According to r2SCAN+rVV10, La8ZnBi5 (I-4, #82) has a resistivity times mean free path along worst axis of 59.6 ×10⁻¹⁶ Ω m² and a spin polarisation of current of 23 %.

At the r2SCAN+U level, CaNiO(AsO4) (P212121, #19) shows an energy above hull of 55 meV/atom and a density of 4.47 g/cm³.

According to MVS, CaPbHf2O6 (Imm2) has an electron effective mass of 0.52 m_e.

According to r2SCAN+U, Cs3U2Ge2O11 (P21/c, #14) has a magnetisation of 0.034 T.

At the HSE06 hybrid DFT level, Cu2ZnSnSe3S (Cm, #8) shows a computed smallest direct gap of 0.803 eV. In experiments on Cu2ZnSn(S0.25Se0.75)4 (alloy, kesterite, I-4), the optical gap is 1.1 eV (film, solar cell absorber, S/(S+Se) ratio by EDS, external quantum efficiency).

At the r2SCAN meta-GGA level, YRh2Ga (P4/mmm, #123) shows a nearest neighbours (Rh–Ga) of 2.78 Å and a nearest neighbours (Y–Rh) of 2.78 Å.

According to HSE06 hybrid DFT, CuAl5O8 (F-43m, #216) has a computed least direct gap of 2.77 eV.

At the r2SCAN+U level, BaV2(P2O7)2 (P-1) shows a shear modulus of 43.5 GPa, a Young's modulus of 104 GPa, a Poisson ratio of 0.19, a density of 3.41 g/cm³, a hydrostatic bulk modulus of 53.5 GPa and a universal anisotropy index of 0.49.